Computed values

Sr2TlIO6 (R3); MS-PBEl; electron effective mass m*: 1.06 m0
Pb8Cd(BO3)6 (R-3); r2SCAN; Vzz(Cd): -5.11 ×10²¹ V/m²; quadrupole asymmetry parameter for cadmium: 0.00; Vzz(B): 2.64 ×10²¹ V/m²; quadrupole asymmetry parameter for boron: 0.02; modulus of the boron nuclear quadrupole coupling e²Qq/h: 2.59 MHz; highest B NQR frequency: 1.29 MHz
Sr8PtSi2O14 (C2), holes; r²SCAN+SOC (remark: The holes are so heavy that they may hop rather than move in bands, which the calculation assumes); thermopower at 600 K for a doping level of 1e+18 cm⁻³: 738 μV K⁻¹; thermopower at 600 K for a doping level of 1e+19 cm⁻³: 539 μV K⁻¹; thermopower at 600 K for a doping level of 1e+20 cm⁻³: 340 μV K⁻¹; thermopower at 600 K for a doping level of 1e+21 cm⁻³: 126 μV K⁻¹
SrCaSn2Te4 (P2/m); HSE06+SOC; intrinsic σ/τ along the most conductive axis at 900 K: 0.00099 ×10¹⁸ per Ω m s; σ2/τ (undoped, 900 K): 0.00095 ×10¹⁸ per Ω m s; undoped electrical conductivity over relaxation time along the third principal axis at 900 K: 0.00038 ×10¹⁸ per Ω m s
IrPdZnIn (Pmmm); r2SCAN; plasma frequency: 5.18 eV; root-mean-square Fermi velocity: 7.55 ×10⁵ m/s; bulk resistivity × electron mean free path: 15.5 ×10⁻¹⁶ Ω m²; smallest principal plasma frequency: 4.46 eV; ωp,max: 6.32 eV; product of resistivity and electron mean free path along the most favourable axis: 9.99 ×10⁻¹⁶ Ω m²
orthorhombic LaYO3 (Pnma); G0W0+BSE; refractive index n at 589 nm with electron-hole interaction: 2.008
HfFeIr2Co2Ga2 (P-4m2); MACE-MPA-0 (machine-learned potential); E_f: -0.4 eV per atom
ScHfRh2 (Fm-3m); r2SCAN; λ at the reflectance dip: 430 nm; reflectance R(λ_dip): 31 %
SmEuCuS3 (Pnma); r2SCAN; closest Cu–S contact distance: 2.32 angstrom; closest Sm–S contact distance: 2.76 angstrom; closest Eu–S contact distance: 2.97 angstrom
calcium hexafluoroarsenate (I-42d); r2SCAN (remark: signs depend on the cell's orientation); d14 coefficient for second-harmonic generation: 0.01 pm/V
Y2Co2O7 (Fd-3m); r2SCAN; E_compound − E_competing phases: 21 meV/atom
ScSbTe3 (Pnma), Cr_{Sc}, at the allowed chemical potentials that minimize its formation energy; r²SCAN+rVV10 with HSE06 band edges; formation energy E_f of the defect with charge 0 for a Fermi level at the top of the valence band: 0.15 eV; formation energy E_f of the defect with charge -1 for a Fermi level at the top of the valence band: 1.14 eV
Nb3TeCl7 (P-3m1), holes in the valence band; HSE06+SOC (remark: The holes are so heavy that they may hop rather than move in bands, which the calculation assumes); largest ratio of power factor to scattering time at 300 K: 4.9 ×10¹⁰ W/(m K² s); largest ratio of power factor to scattering time at 600 K: 4.4 ×10¹⁰ W/(m K² s); largest ratio of power factor to scattering time at 900 K: 3.8 ×10¹⁰ W/(m K² s)
BaCu(CO3)F2 (P63/m); r2SCAN; C11: 138 GPa; C12: 69.4 GPa; C13: 38.8 GPa; C33: 102 GPa; C44: 34.4 GPa
Ga2GeO4 (Ama2); HSE06; calculated minimum direct band gap: 4.73 eV; calculated SOC-corrected band gap: 4.65 eV
PdAg2Au6 (C2/m); r2SCAN; Vzz(Ag): -2.69 ×10²¹ V/m²; quadrupole asymmetry parameter for silver: 0.72
Li2SrPuBr8 (P-1); r²SCAN+rVV10; site-projected magnetic moment of Pu: 4.02 μB
Hf3TiPb2 (Fmm2); rev-vdW-DF2; volume per atom: 23 Å³ per atom
YScIr4 (F-43m); r2SCAN; ε′(633 nm): -6.4; ε2 at 633 nm: 56
C14H11NO (P21); r²SCAN+rVV10; N 2p orbital occupancy per atom: 3.6; VBM-referenced center of mass of the occupied N 2p partial DOS: -3.69 eV
monoclinic Dy2O3 (C2/m), F on O's site, site 4i at 0.03 0 0.66; r²SCAN with HSE06 band edges (remark: further charges may be stable; 4f levels left out); (-/+) charge transition level above the VBM: 5.29 eV; (-/+) charge transition level below the CBM: 0.27 eV
AgCd2InS4 (I-42m), (001) in-plane biaxial strain of -1.5%; PBEsol; lowest optical phonon frequency at Γ (imaginary shown as negative): 42.10 cm⁻¹
Y3Pd2Ga (P4/mmm); r2SCAN; bulk modulus B: 86 GPa
Zr3Zn2O (P4_132); r2SCAN; average Bader volume of Zr: 16.2 Å3; average Bader volume of Zn: 18.9 Å3; average Bader volume of O: 10.4 Å3